Computed values

vdW-DF3-opt1 gives FeGa2Si [P63/mmc] (ε_biax = -3.6% in the (0001) plane) a calculated band gap of 0.00 eV.
r²SCAN+rVV10 gives anti-Th3P4-type Sb3Y4 a calculated band gap of 0.00 eV.
HSE06 gives Cl6KNaPd [P312] a calculated band gap of 2.79 eV.
HSE06 gives AlAs3CdGeInSb [P1] a calculated band gap of 0.81 eV.
vdW-DF2 predicts that As2NaRbZn2 [P4mm] has a calculated band gap of 0.00 eV.
HSE06 predicts that magnesium selenate (MgSeO4) [Cmcm] has a calculated band gap of 5.48 eV.
HSE06 predicts that Cr8Cu3FeSe16 [P-4m2] has a calculated band gap of 0.00 eV.
r²SCAN predicts that SbSc3Te2 [C2/c] has a calculated band gap of 0.00 eV.